Calculated properties

galaxite (MnAl₂O₄)
functional: DFT (PBEsol)
remark: not the ground state
largest atomic spin magnetic moment: 4.367 μB
measured: ordered moment 3.58 μB (spinel, for Mn, 4.2 K, tetrahedral site, inversion 0.042, not corrected for inversion, neutron diffraction)

CaCoNiAs2 (I-4m2), (100) surface, 8.0 Å film
functional: DFT (PBEsol)
remark: doubtful
largest atomic spin magnetic moment: 0.293 μB